DFT results

At the GGA-PBEsol level, AcCuPb [P63/mmc] shows a cell volume (Z = 2) of 162.5 Å³.
At the PET-OMAD-S (machine-learned potential) level, copper indium selenide [I41/amd] shows a unit cell volume (Z = 4) of 317.7 Å³ and a volume per atom of 19.85 Å³.
According to r2SCAN+rVV10, CrAlMgS4 [Imma] has a volume of the conventional unit cell (Z = 4) of 522.8 Å³ and a volume per atom of 18.67 Å³.
At the LDA level, BaSrZnAsSb [Pm] shows a conventional cell volume (10 atoms) of 307.8 Å³.
According to AM05, ordered Zr0.5Ti0.5O2 [P2/c] has a cell volume (12 atoms) of 154.1 Å³.
At the PET-MAD-S 1.6 (machine-learned potential) level, ordered Sn0.5Si0.5C2N4 [P-43m] shows a unit cell volume (14 atoms) of 337.5 Å³.
At the r²SCAN level, TaLaCa2O6 [Pc] shows a unit cell volume (20 atoms) of 272.8 Å³.
At the r2SCAN+rVV10 level, beryllium selenide [P-3m1] shows a cell volume (4 atoms) of 74.02 Å³.
At the LDA level, cotunnite-type magnesium dihydride shows a unit cell volume of 94.25 Å³, a number of formula units Z of 4 and a volume per atom of 7.854 Å³.
According to MACE-MPA-0+D3(BJ) (machine-learned potential), LuTaO4 [I41/amd] has a unit cell volume (Z = 4) of 339.3 Å³.
According to WC, CoMn3B4 [Pm] has a unit-cell volume (8 atoms) of 64.50 Å³.
According to r2SCAN+rVV10, MgOsO4 [Cmmm] has a unit cell volume of 128.5 Å³ and a number of atoms in the cell of 12.